{"formula": "a-Ge25Se75", "xc": "r²SCAN+rVV10", "remark": "a learned potential made the glass", "isochoric specific heat capacity from harmonic phonons at 100 K [J/g·K]": 0.217, "isochoric specific heat capacity from harmonic phonons at 150 K [J/g·K]": 0.262, "isochoric specific heat capacity from harmonic phonons at 200 K [J/g·K]": 0.284, "isochoric specific heat capacity from harmonic phonons at 250 K [J/g·K]": 0.297, "isochoric specific heat capacity from harmonic phonons at 300 K [J/g·K]": 0.304, "isochoric specific heat capacity from harmonic phonons at 400 K [J/g·K]": 0.312}
{"formula": "amorphous 70.5HfO2·24.2TiO2·5.3Nb2O5", "xc": "r²SCAN+rVV10", "remark": "a learned potential made the glass", "isochoric specific heat capacity from harmonic phonons at 500 K [J/g·K]": 0.391, "isochoric specific heat capacity from harmonic phonons at 600 K [J/g·K]": 0.404}
{"formula": "a-Sb28Se52S20", "xc": "r²SCAN+rVV10", "remark": "a learned potential made the glass", "isochoric specific heat capacity from harmonic phonons at 100 K [J/g·K]": 0.219, "isochoric specific heat capacity from harmonic phonons at 150 K [J/g·K]": 0.257, "isochoric specific heat capacity from harmonic phonons at 200 K [J/g·K]": 0.275, "isochoric specific heat capacity from harmonic phonons at 250 K [J/g·K]": 0.285, "isochoric specific heat capacity from harmonic phonons at 300 K [J/g·K]": 0.291, "isochoric specific heat capacity from harmonic phonons at 400 K [J/g·K]": 0.297}
{"formula": "a-Si13C58N6H23 (at.%, 2.253 g/cc)", "xc": "r²SCAN+rVV10", "remark": "a learned potential made the glass", "isochoric specific heat capacity from harmonic phonons at 500 K [J/g·K]": 1.29, "isochoric specific heat capacity from harmonic phonons at 600 K [J/g·K]": 1.44}
{"formula": "a-Si0.67Zr0.24B0.09O1.521N0.29", "xc": "r²SCAN+rVV10", "remark": "a learned potential made the glass", "isochoric specific heat capacity from harmonic phonons at 500 K [J/g·K]": 0.801, "isochoric specific heat capacity from harmonic phonons at 600 K [J/g·K]": 0.851}
{"formula": "amorphous Zn71In29 oxide", "xc": "r²SCAN+rVV10", "remark": "a learned potential made the glass", "isochoric specific heat capacity from harmonic phonons at 500 K [J/g·K]": 0.501, "isochoric specific heat capacity from harmonic phonons at 600 K [J/g·K]": 0.514}
{"formula": "amorphous 27.1Al2O3·54.2ZrO2·11.8Ga2O3·6.9TiO2", "xc": "r²SCAN+rVV10", "remark": "a learned potential made the glass", "isochoric specific heat capacity from harmonic phonons at 100 K [J/g·K]": 0.194, "isochoric specific heat capacity from harmonic phonons at 150 K [J/g·K]": 0.315, "isochoric specific heat capacity from harmonic phonons at 200 K [J/g·K]": 0.414, "isochoric specific heat capacity from harmonic phonons at 250 K [J/g·K]": 0.491, "isochoric specific heat capacity from harmonic phonons at 300 K [J/g·K]": 0.550, "isochoric specific heat capacity from harmonic phonons at 400 K [J/g·K]": 0.626}
{"formula": "amorphous 93.6TiO2·6.4Ta2O5", "xc": "r²SCAN+rVV10", "remark": "a learned potential made the glass", "isochoric specific heat capacity from harmonic phonons at 500 K [J/g·K]": 0.690, "isochoric specific heat capacity from harmonic phonons at 600 K [J/g·K]": 0.717}